First-principles data

DFT-LDA predicts that monoclinic KRbTiF4Cl2 [Cm] has an atomic volume of 18.2 Å3/atom.
r2SCAN+rVV10 gives C28H28MnN6O12 [P-1] an electron DOS mass mde of 5.5 m₀, a CB effective density of states at 300 K of 3.2e+20 per cm³, an energy difference from the first conduction band to the next with the same spin of 0.02 eV, a separation between the spin-up and spin-down conduction band minima of 0.05 eV, a mh* (DOS) of 13 m₀ and a hole effective density of states (Nv) at 300 K of 1.2e+21 per cm³.
r2SCAN+U predicts that LaNp4O12 [P-1] has a La-site Vzz of 9.44 ×10²¹ V/m², a η of the EFG at La of 0.63, an abs(CQ) for La of 47.0 MHz and a frequency of the uppermost La NQR line of 9.65 MHz.
r2SCAN+rVV10 gives triclinic C6H13NO3 [P-1] a B/G ratio of 1.94, a speed of sound (longitudinal) of 3.76 km/s, a transverse acoustic velocity of 2.08 km/s, a Debye sound velocity vD of 2.31 km/s, a Debye temperature of 346 K and a minimum lattice thermal conductivity of 1.1 W m⁻¹ K⁻¹.
r2SCAN+rVV10 with HSE06 band edges predicts that the tetragonal Bi2O2Se (103)/orthorhombic Sb2Se3 (101) interface has a VBO (film − the substrate) of -0.0773 eV.
vdW-DF-cx gives Co4Zn4Sn2SiGe [Imm2] (remark: doubtful: it includes the strain energy of another functional's geometry) an E_f of -0.05 eV atom⁻¹.
HSE06 hybrid DFT gives monoclinic Ca2LaFe2GaO8 [Pm] a calculated smallest direct band-gap energy Eg,dir of 3.56 eV.
r2SCAN with HSE06 band edges predicts that a V_{N} center in trigonal Hf2N2S [P-3m1] (at the defect's most favorable μ limit) (remark: further charges may be stable) has a defect formation energy of the +3 charge state for EF at the valence band edge of -1.69 eV, a defect formation energy of the +2 charge state for EF at the valence band edge of -1.34 eV, a defect formation energy of the +1 charge state for EF at the valence band edge of -0.77 eV and a defect formation energy of the 0 charge state for EF at the valence band edge of 0.98 eV.